First-principles data

| Formula | Symmetry | Theory | Result |
|---|---|---|---|
| LiAgSe | Pmn2₁ | DFT-r2SCAN | hole mass (along a) 0.16 m_e; hole mass (along b) 0.60 m_e; hole mass (along c) 2.2 m_e |
| SrSnS2 | Cm | r2SCAN+rVV10 | hole mass (along b) 0.12 m_e; hole mass (at 5° from [101]) 0.20 m_e; hole mass (at 5° from [10−1]) 0.32 m_e |
| Pr₂Cu₂O₂TeSe | P4mm | DFT-r2SCAN | hole mass (in the ab plane) 0.50 m_e; hole mass (along c) 3.5 m_e |
| Sr₂CaBiN | P4/mmm | r2SCAN+rVV10 | hole mass (in the ab plane) 0.30 m_e; hole mass (along c) 0.45 m_e |
| C₁₃H₁₈N₄O₂ | P1̄ | r2SCAN+rVV10 | hole mass (along a) 1.3 m_e |
| BiMg₂VO₆ | Pnma | DFT-r2SCAN | hole mass (along c) 2.6 m_e; hole mass (along b) 3.8 m_e; hole mass (along a) 16 m_e |
| Ba₃Sb₂Se₇ | C2/c | r2SCAN+rVV10 | hole mass (along b) 3.5 m_e; hole mass (at 10° from the normal to the ab plane) 3.5 m_e; hole mass (at 10° from a) 8.5 m_e |
| PbMnInCl₅ | C2/c | r2SCAN+U+rVV10 | hole mass (at 8° from [101]) 6.5 m_e; hole mass (along b) 9.4 m_e; hole mass (at 2° from [10−1]) 20 m_e |
| La2Zn2O5 | Pnma | DFT-r2SCAN | hole mass (along a) 0.58 m_e; hole mass (along c) 0.69 m_e |
| Li₃YS₃ | R3̄ | DFT-r2SCAN | hole mass (in the ab plane) 2.3 m_e; hole mass (along c) 0.43 m_e |
| AgNO₃ | P2₁2₁2 | DFT-r2SCAN | hole mass (along a) 3.3 m_e; hole mass (along c) 4.1 m_e; hole mass (along b) 6.9 m_e |
| RbTl₂VSe₄ | I4̄2m | r2SCAN+rVV10 | hole mass (in the ab plane) 0.69 m_e; hole mass (along c) 1.1 m_e |
| InTa₃(PO₄)₆ | Pc | DFT-r2SCAN | hole mass (at 16° from the normal to the ab plane) 16 m_e; hole mass (along b) 20 m_e; hole mass (at 16° from a) 22 m_e |
| Cs2CdCr4O14·2H2O | P-1 | DFT-r2SCAN | hole mass (at 6° from b) 5.3 m_e; hole mass (at 6° from [101]) 8.9 m_e; hole mass (at 13° from [10−1]) 48 m_e |
| C16H10F10KNO | P-1 | r2SCAN+rVV10 | hole mass (at 9° from [10−1]) 27 m_e |
| TlGdS₂ | R3̄m | r2SCAN+rVV10 | hole mass (in the ab plane) 0.64 m_e; hole mass (along c) 0.23 m_e |
| TbTmH₂Br₄ | P6̄m2 | r2SCAN+rVV10 | hole mass (in the ab plane) 1.8 m_e; hole mass (along c) 1.1 m_e |
| Rb₂KVF₆ | C2/m | r2SCAN+U | hole mass (along b) 46 m_e |
| Cs₆HBr₅ | C2/m | r2SCAN+rVV10 | hole mass (at 6° from [10−1]) 22 m_e |
| PbMoF₅ | C2/c | r2SCAN+U | hole mass (at 9° from a) 39 m_e; hole mass (along b) 40 m_e |
| KAgZnS₂ | Cmme | r2SCAN+rVV10 | hole mass (along a) 0.30 m_e; hole mass (along c) 1.5 m_e; hole mass (along b) 1.9 m_e |
| ZnInGaTe₂Se₂ | C2 | r2SCAN+rVV10 | hole mass (at 2° from a) 0.16 m_e; hole mass (along b) 0.79 m_e; hole mass (at 2° from the normal to the ab plane) 4.0 m_e |
| BaP₂ | P2₁/c | r2SCAN+rVV10 | hole mass (at 12° from a) 0.76 m_e; hole mass (along b) 1.0 m_e; hole mass (at 12° from the normal to the ab plane) 1.1 m_e |
| K₂Np₃O₈(SeO₃)₂ | P1̄ | DFT-r2SCAN | hole mass (along [1−1−1]) 36 m_e |